Computed values

1. Li2PuSe3 (space group C2/m): r2SCAN energy separation to the next valence band of the same spin 0.06 eV
2. LaRh2Sn4 (space group Pnma): r2SCAN total DOS at the Fermi energy calculated with SOC 0.31 per eV per atom
3. FrPtF6 (space group R-3m): PBEsol K0 10 GPa
4. AuSb2 (space group Pnnm), 121Sb Mössbauer spectrum: r2SCAN+rVV10 Sb isomer shift δ (vs. InSb) -2.21 mm/s, antimony nuclear quadrupole coupling e²Qq -2.07 mm/s, principal component of the electric field gradient at the antimony site 4.71 ×10²¹ V/m², η of the EFG at Sb 0.91